DFT results

Crystal & Space group & System & experiment & Theory & Result \\
\hline
SrAg$_2$GeO$_4$ & I222 & - & - & DFT (PBEsol) & 589 nm reflectivity 17.41 %; n at 589 nm 2.396; extinction coefficient at 589 nm 0.268; n at 193 nm 1.896; extinction coefficient at 193 nm 0.851 \\
Ti$_4$FeC$_2$N$_3$ & R3m & - & - & revTPSS & 589 nm reflectivity 49.14 %; n at 589 nm 3.319; extinction coefficient at 589 nm 2.730; n at 193 nm 1.895; extinction coefficient at 193 nm 2.117 \\
CdSc$_2$SnO$_6$ & R3 & - & - & HSE06+BSE & 589 nm reflectivity 14.22 %; n at 589 nm 2.211 \\
S & R$\bar{3}$m & at 1.5 GPa & S (orthorhombic, Fddd) at ambient pressure: refractive index 2.04 (at 589 nm, anisotropic crystal) & SCAN+rVV10 & 589 nm reflectivity 54.83 %; n at 589 nm 1.842; extinction coefficient at 589 nm 2.869; n at 193 nm 2.150; extinction coefficient at 193 nm 0.373 \\